First-principles data

Crystal; Case; Method; 3D migration barrier [eV]
GaAs; diffusion of interstitial Zn, neutral; HSE06; 1.34